Calculated properties

We ran r²SCAN+D4 on triclinic chlorine monoxide (ClO) (P-1, no. 2) and found that its unit-cell volume is 236.2 Å³ and its number of atoms in the cell is 12.

When monoclinic KLi(N3)2 (C2, no. 5) is calculated with r2SCAN, the unit cell volume is 238.7 Å³ and the number of atoms in the cell is 16.

We ran rVV10 on Re2SSe2Te (P3m1) and found that its volume of the conventional unit cell (6 atoms) is 129.1 Å³.

We ran HSEsol on cubic zinc telluride (ZnTe) (F-43m, no. 216) and found that its cell volume (Z = 4) is 224.1 Å³.

We ran r²SCAN+rVV10 on Ni2Si (Pmmn) and found that its unit cell volume (6 atoms) is 64.13 Å³.

We ran PBEsol on CsBaF3 (R3c) and found that its conventional cell volume (hexagonal axes, Z = 6) is 729.6 Å³.

When SnZn3Se4 (I4/mmm) is calculated with PBEsol, the unit cell volume is 324.0 Å³ and the number of formula units Z is 2.

We ran r2SCAN on Zr3InC (Pm-3m) and found that its unit-cell volume is 95.30 Å³ and its number of atoms in the cell is 5.

We ran PBEsol on Zr2Nb2MoAl (Ama2) and found that its unit-cell volume (Z = 4) is 443.0 Å³.

When monoclinic rubidium molybdate (Rb2MoO4) (C2/m, no. 12) is calculated with r2SCAN, the unit cell volume is 566.7 Å³, the number of atoms in the cell is 28 and the volume per atom is 20.24 Å³.

When Cr2Fe3Co2 (Cm) is calculated with MACE-MPA-0 (machine-learned potential) (remark: doubtful: it relaxed to a cell whose proportions differ from the given one's by over 8%), the unit cell volume is 160.5 Å³, the number of atoms in the cell is 14 and the volume per atom is 11.46 Å³.

When orthorhombic SiGe (Pmma, no. 51) is calculated with AM05, the conventional cell volume is 86.04 Å³ and the number of formula units Z is 2.

When rhombohedral scandium aluminate (ScAlO3) (R3c, no. 161) is calculated with r2SCAN, the volume of the unit cell (hexagonal axes) is 293.2 Å³ and the number of atoms in the cell is 30.

We ran r²SCAN+rVV10 on monoclinic Y2TeSeS (C2/m, no. 12) and found that its unit cell volume is 575.8 Å³ and its number of atoms in the cell is 20.

When fluorite-type platinum dialuminide is calculated with r²SCAN+rVV10, the cell volume (Z = 4) is 204.6 Å³ and the volume per atom is 17.05 Å³.

When orthorhombic titanium orthosilicate (TiSiO4) (Cmmm, no. 65) is calculated with PBEsol, the cell volume V (12 atoms) is 109.4 Å³.

When trigonal PtRuF6 (P312, no. 149) is calculated with r2SCAN, the volume of the conventional unit cell (Z = 1) is 95.53 Å³ and the volume per atom is 11.94 Å³.

When cubic Cs2SiH6 (Fm-3m, no. 225) is calculated with r2SCAN, the volume of the conventional unit cell is 619.4 Å³, the number of formula units Z is 4 and the volume per atom is 17.21 Å³.

When wurtzite BP (P63mc) is calculated with LDA, the volume of the conventional unit cell (4 atoms) is 45.35 Å³ and the volume per atom is 11.34 Å³.

When wurtzite boron arsenide (P6_3mc, no. 186) is calculated with r2SCAN, the unit cell volume is 54.68 Å³ and the number of formula units Z is 2.

When trigonal Eu2Ni3 (P-3m1, no. 164) is calculated with PBEsol, the conventional cell volume is 107.9 Å³ and the number of formula units Z is 1.

When beryl (Be3Al2Si6O18) is calculated with HSE06, the unit cell volume is 676.3 Å³, the number of atoms in the cell is 58 and the volume per atom is 11.66 Å³.

We ran PET-OMat-S (machine-learned potential) on cubic ZrGa12 (Fm-3m, no. 225) and found that its cell volume (Z = 4) is 1218 Å³ and its volume per atom is 23.43 Å³.

When Y3Sb2S (P-3m1) is calculated with PET-OMAD-S (machine-learned potential), the unit cell volume (Z = 1) is 153.7 Å³ and the volume per atom is 25.62 Å³.